First-principles data

orthorhombic InS | r2SCAN's bands fitted to HSE06's (with spin-orbit coupling) | HSE06 band gap of the underlying bands, including spin–orbit coupling: 1.81 eV